Calculated properties

[HSE] AgLi2FrS2 (space group C2/m, monoclinic): mean bond length at the Li site for 2-fold coordination = 2.251 Å, mean bond length at the Ag site for 2-fold coordination = 2.344 Å